Computed values

crystal  space group  functional  result
monoclinic Bi₄PtPd₂  No. 12  r²SCAN+rVV10  n(Bi 6p) per atom summed over filled states 3.1; occupied Bi 6p band center relative to the Fermi level -3.22 eV
TaNiAu  C2/m  DFT (r2SCAN)  n(Ta 5d) per atom summed over filled states 4.1; occupied Ta 5d band center relative to the Fermi level -3.03 eV; n(Ni 3d) per atom summed over filled states 8.8; occupied Ni 3d band center relative to the Fermi level -2.36 eV; n(Au 5d) per atom summed over filled states 9.5; occupied Au 5d band center relative to the Fermi level -5.71 eV
orthorhombic Cu₂LaGeN  No. 63  DFT (r2SCAN)  n(La 5d) per atom summed over filled states 1.8; occupied La 5d band center relative to the Fermi level -2.75 eV; n(La 4f) per atom summed over filled states 0.2; occupied La 4f band center relative to the Fermi level -1.71 eV; n(Cu 3d) per atom summed over filled states 9.6; occupied Cu 3d band center relative to the Fermi level -3.35 eV
trigonal BaCaS₂O₈  No. 164  DFT (r2SCAN)  n(Ba 5p) per atom summed over filled states 6.0; DOS-weighted average of E − E_VBM over occupied Ba 5p states -10.29 eV; n(S 3p) per atom summed over filled states 1.2; DOS-weighted average of E − E_VBM over occupied S 3p states -5.97 eV; n(O 2p) per atom summed over filled states 5.0; DOS-weighted average of E − E_VBM over occupied O 2p states -2.68 eV
SrAu4In6  I-42m  DFT (r2SCAN)  n(Au 5d) per atom summed over filled states 9.6; occupied Au 5d band center relative to the Fermi level -5.12 eV; n(In 5s) per atom summed over filled states 1.4; occupied In 5s band center relative to the Fermi level -5.43 eV; n(In 5p) per atom summed over filled states 2.1; occupied In 5p band center relative to the Fermi level -3.18 eV
orthorhombic BaTe₂O₆  No. 63  DFT (r2SCAN)  n(O 2p) per atom summed over filled states 5.1; DOS-weighted average of E − E_VBM over occupied O 2p states -2.86 eV
monoclinic C₂H₈NBr  No. 11  r²SCAN+rVV10  n(Br 4p) per atom summed over filled states 5.7; DOS-weighted average of E − E_VBM over occupied Br 4p states -0.50 eV
Ca2TeSe  R-3m  r²SCAN+rVV10  n(Te 5s) per atom summed over filled states 1.8; DOS-weighted average of E − E_VBM over occupied Te 5s states -10.06 eV; n(Te 5p) per atom summed over filled states 5.4; DOS-weighted average of E − E_VBM over occupied Te 5p states -1.59 eV; n(Se 4p) per atom summed over filled states 5.4; DOS-weighted average of E − E_VBM over occupied Se 4p states -2.19 eV
ZrRu6P4  P-6m2  DFT (r2SCAN)  n(Zr 4d) per atom summed over filled states 2.9; occupied Zr 4d band center relative to the Fermi level -3.04 eV; n(Ru 4d) per atom summed over filled states 7.3; occupied Ru 4d band center relative to the Fermi level -3.04 eV; n(P 3p) per atom summed over filled states 3.4; occupied P 3p band center relative to the Fermi level -5.44 eV
tetragonal Rh₄Ni₂Hf₂C  No. 139  DFT (r2SCAN)  n(Hf 5d) per atom summed over filled states 2.8; occupied Hf 5d band center relative to the Fermi level -3.72 eV; n(Ni 3d) per atom summed over filled states 8.8; occupied Ni 3d band center relative to the Fermi level -2.39 eV; n(Rh 4d) per atom summed over filled states 8.2; occupied Rh 4d band center relative to the Fermi level -3.49 eV
monoclinic Pt₄Ni₃Mo₂  No. 12  DFT (r2SCAN)  n(Mo 4d) per atom summed over filled states 5.2; occupied Mo 4d band center relative to the Fermi level -3.39 eV; n(Ni 3d) per atom summed over filled states 8.8; occupied Ni 3d band center relative to the Fermi level -1.84 eV; n(Pt 5d) per atom summed over filled states 8.9; occupied Pt 5d band center relative to the Fermi level -4.25 eV
orthorhombic In₅Ag₅Sr₂  No. 47  DFT (r2SCAN)  n(Ag 4d) per atom summed over filled states 9.8; occupied Ag 4d band center relative to the Fermi level -5.10 eV; n(In 5s) per atom summed over filled states 1.2; occupied In 5s band center relative to the Fermi level -5.77 eV; n(In 5p) per atom summed over filled states 2.6; occupied In 5p band center relative to the Fermi level -2.75 eV
orthorhombic AlCoFeSi  No. 47  DFT (r2SCAN)  n(Si 3p) per atom summed over filled states 2.8; occupied Si 3p band center relative to the Fermi level -5.50 eV
cubic GaAgFr₂F₆  No. 225  DFT (r2SCAN)  n(Ag 4d) per atom summed over filled states 10; DOS-weighted average of E − E_VBM over occupied Ag 4d states -0.69 eV; n(Ga 4s) per atom summed over filled states 0.4; DOS-weighted average of E − E_VBM over occupied Ga 4s states -6.11 eV; n(Ga 4p) per atom summed over filled states 0.6; DOS-weighted average of E − E_VBM over occupied Ga 4p states -4.48 eV
cubic Ga₄Cu₄Sr₃  No. 217  DFT (r2SCAN)  n(Cu 3d) per atom summed over filled states 9.7; occupied Cu 3d band center relative to the Fermi level -3.23 eV; n(Ga 4s) per atom summed over filled states 1.5; occupied Ga 4s band center relative to the Fermi level -6.20 eV; n(Ga 4p) per atom summed over filled states 2.8; occupied Ga 4p band center relative to the Fermi level -1.96 eV
tetragonal Ga₃Ni₄MgY₂  No. 115  DFT (r2SCAN)  n(Y 4d) per atom summed over filled states 2.1; occupied Y 4d band center relative to the Fermi level -2.43 eV; n(Ni 3d) per atom summed over filled states 8.9; occupied Ni 3d band center relative to the Fermi level -1.92 eV; n(Ga 4s) per atom summed over filled states 1.3; occupied Ga 4s band center relative to the Fermi level -6.89 eV
K2PbP2O7  P-1  DFT (r2SCAN)  n(K 3p) per atom summed over filled states 6.0; DOS-weighted average of E − E_VBM over occupied K 3p states -11.52 eV; n(Pb 6s) per atom summed over filled states 1.9; DOS-weighted average of E − E_VBM over occupied Pb 6s states -4.91 eV; n(Pb 6p) per atom summed over filled states 0.9; DOS-weighted average of E − E_VBM over occupied Pb 6p states -3.50 eV
tetragonal MoCrO₄F  No. 129  r²SCAN+U  n(F 2p) per atom summed over filled states 5.6; DOS-weighted average of E − E_VBM over occupied F 2p states -4.20 eV
triclinic C₈H₇F₃O₆PbS  No. 2  r²SCAN+rVV10  n(F 2p) per atom summed over filled states 5.1; DOS-weighted average of E − E_VBM over occupied F 2p states -6.70 eV
orthorhombic RuNiMg₂Sb₂  No. 72  DFT (r2SCAN)  n(Ni 3d) per atom summed over filled states 9.0; occupied Ni 3d band center relative to the Fermi level -1.99 eV; n(Ru 4d) per atom summed over filled states 7.8; occupied Ru 4d band center relative to the Fermi level -2.44 eV; n(Sb 5s) per atom summed over filled states 1.7; occupied Sb 5s band center relative to the Fermi level -10.20 eV
triclinic C₁₁H₁₇NO₉Zn  No. 1  r²SCAN+rVV10  n(C 2p) per atom summed over filled states 2.6; DOS-weighted average of E − E_VBM over occupied C 2p states -4.61 eV; n(O 2p) per atom summed over filled states 4.9; DOS-weighted average of E − E_VBM over occupied O 2p states -3.48 eV
monoclinic Au₁₁PdLa  No. 12  DFT (r2SCAN)  n(La 5d) per atom summed over filled states 1.9; occupied La 5d band center relative to the Fermi level -3.58 eV; n(La 4f) per atom summed over filled states 0.2; occupied La 4f band center relative to the Fermi level -2.60 eV; n(Pd 4d) per atom summed over filled states 9.4; occupied Pd 4d band center relative to the Fermi level -2.64 eV
Sr2IrN  I-42d  r²SCAN+rVV10  n(Ir 5d) per atom summed over filled states 7.8; occupied Ir 5d band center relative to the Fermi level -3.02 eV; n(N 2p) per atom summed over filled states 4.3; occupied N 2p band center relative to the Fermi level -5.07 eV
orthorhombic PdSc₃O  No. 63  DFT (r2SCAN)  n(Sc 3d) per atom summed over filled states 1.7; occupied Sc 3d band center relative to the Fermi level -1.92 eV; n(Pd 4d) per atom summed over filled states 9.2; occupied Pd 4d band center relative to the Fermi level -3.72 eV; n(O 2p) per atom summed over filled states 5.0; occupied O 2p band center relative to the Fermi level -6.38 eV